According to PET-OMAD-S (machine-learned potential), PtPdSi (Pnma) has a unit cell volume of 170.8 Å³ and a number of formula units Z of 4.

At the PET-OMAD-S (machine-learned potential) level, W2AlN3 (P3m1) shows a unit cell volume (Z = 2) of 134.5 Å³.

At the rev-vdW-DF2 level, LiBrO4 (P2/c) shows a unit-cell volume of 126.6 Å³ and a number of formula units Z of 2.

According to CHGNet 0.3.0 (machine-learned potential), WMoGeSi3 (Amm2) has a conventional cell volume (12 atoms) of 169.3 Å³.

According to DFT (r2SCAN), AgAuF6 (P312) has a volume of the conventional unit cell of 117.4 Å³, a number of formula units Z of 1 and a volume per atom of 14.68 Å³.

At the rev-vdW-DF2 level, AuSiP (R3m) shows a volume of the conventional unit cell (hexagonal axes, 9 atoms) of 183.2 Å³.

According to HSE06+D3, CoMnSe2 (R3m) has a unit-cell volume (hexagonal axes, Z = 3) of 275.5 Å³.

According to hybrid DFT (HSE06), In4GaN5 (I-4) has a unit-cell volume of 291.6 Å³, a number of formula units Z of 2 and a volume per atom of 14.58 Å³.

According to DFT (PBEsol), CsNaS (R-3m) has a unit-cell volume (hexagonal axes) of 597.7 Å³ and a number of formula units Z of 6.

According to GFN1-xTB (tight binding), W3SnS7Se (P3m1) has a unit cell volume of 206.1 Å³, a number of formula units Z of 1 and a volume per atom of 17.18 Å³.

According to DFT (r2SCAN), YHfGe2N5 (Pnma) has a cell volume (Z = 4) of 501.1 Å³.

According to hybrid DFT (HSE06), TlLa2Cl7 (C2/m) has a cell volume V (20 atoms) of 538.6 Å³ and a volume per atom of 26.93 Å³.

At the DFT (PBEsol) level, HfV2Ag2 (Cmcm) shows a unit cell volume of 324.1 Å³ and a number of atoms in the cell of 20.

At the r2SCAN+rVV10 level, Sb3AsTe3 (R-3m) shows a unit cell volume (hexagonal axes, Z = 6) of 1284 Å³ and a volume per atom of 30.56 Å³.

According to DFT (PBE), γ-MoNi3 has a unit-cell volume of 95.12 Å³ and a number of atoms in the cell of 8.

At the DFT (LDA) level, Fe5Co2Rh (I4/mmm) shows a cell volume (16 atoms) of 179.2 Å³.

At the PET-OMat-S (machine-learned potential) level, SrCaB4C4 (I422) shows a unit cell volume (20 atoms) of 228.1 Å³.

According to DFT (PBE), ordered PbSi0.25Ge1.75 (P3m1) has a unit cell volume of 355.0 Å³ and a number of atoms in the cell of 12.

At the PET-OMAD-S+D3(BJ) (machine-learned potential) level, KCaBrI2 (P2_1/m) (remark: doubtful: it relaxed to a cell whose proportions differ from the given one's by over 8%) shows a volume of the conventional unit cell (Z = 2) of 358.2 Å³.

According to DFT (r2SCAN), HfGeO4 (I4_1/amd) has a unit-cell volume of 278.5 Å³ and a number of atoms in the cell of 24.

At the DFT (PBE) level, FeSi-type RhGe shows a cell volume V (Z = 4) of 120.4 Å³.

According to hybrid DFT (HSE06), GaAl3As3Sb (Cm) has a volume of the unit cell (16 atoms) of 390.2 Å³ and a volume per atom of 24.39 Å³.

According to WC, AgNiSn (F-43m) has a conventional cell volume of 214.2 Å³, a number of formula units Z of 4 and a volume per atom of 17.85 Å³.

According to vdW-DF2, IrRhCo2 (R-3m) has a unit cell volume (hexagonal axes, 12 atoms) of 168.4 Å³.